Q: What does PBEsol give for CoRhP in F-43m?
A: The K0 is 248 GPa.

Task: estimate the r2SCAN+rVV10 result for PtC10N2H8Cl4 in P-1.
Answer: K0 14 GPa

Q: What does HSE06 give for LiBa2 in I4/mcm?
A: The K0 is 9 GPa.

Q: What does r²SCAN give for Sn2AgTe3 in Immm?
A: The K0 is 51 GPa.